Calculated properties

MgSb₂I₂ in R3̄m
functional: HSE06+D3
cell volume V (hexagonal axes, 15 atoms): 489.3 Å³

Fe₂GaAlB₂ in Pmm2
functional: r2SCAN meta-GGA
unit cell volume: 64.32 Å³
number of formula units Z: 1
volume per atom: 10.72 Å³

NaCo(CO₃)₂ in R3̄
functional: r2SCAN+U
volume of the conventional unit cell (hexagonal axes, Z = 3): 290.7 Å³

zinc blende InSb in F4̄3m
functional: SevenNet-l3i5 (machine-learned potential)
cell volume (8 atoms): 293.4 Å³

SrCaTi₂O₆ in Cmcm
functional: r2SCAN meta-GGA
conventional cell volume: 462.4 Å³
number of atoms in the cell: 40
volume per atom: 11.56 Å³

Hf5Ga3 in P4/mmm
functional: DFT (PBEsol)
unit cell volume: 150.6 Å³
number of atoms in the cell: 8

Li2Sr4Al2Ta2ON8 in P21/c
functional: r2SCAN meta-GGA
volume of the conventional unit cell: 563.5 Å³
number of atoms in the cell: 38

RuGa₂Al₆ in P6̄2m
functional: optB86b-vdW
volume of the unit cell: 145.1 Å³
number of formula units Z: 1
volume per atom: 16.12 Å³

As₂SbTe₃ in P3m1
functional: PBE+D3(BJ)
unit cell volume (Z = 2): 328.9 Å³

ordered GaP₀.₅As₀.₅ in Pmn2₁
functional: DFT (PBEsol)
volume of the unit cell: 170.7 Å³
number of atoms in the cell: 8
volume per atom: 21.33 Å³

LaCoZn3 in Pm-3m
functional: r2SCAN meta-GGA
unit cell volume (Z = 1): 96.59 Å³
volume per atom: 19.32 Å³

PbCd₂S₂Se in Cmc2₁
functional: DFT-LDA
volume of the conventional unit cell (24 atoms): 664.6 Å³

SnZn₄Se₅ in I4̄
functional: r2SCAN meta-GGA
cell volume (Z = 2): 504.3 Å³

Mg4Sc6HfZr in I4/mmm
functional: DFT (PBEsol)
conventional cell volume: 546.4 Å³
number of formula units Z: 2
volume per atom: 22.77 Å³

Cr₅Al₂CN₂ in R3̄m
functional: MACE-MPA-0 (machine-learned potential)
remark: not the ground state
conventional cell volume (hexagonal axes, Z = 3): 313.0 Å³
volume per atom: 10.43 Å³

TaNbN in P3m1
functional: PET-OMat-S (machine-learned potential)
cell volume: 41.19 Å³
number of atoms in the cell: 3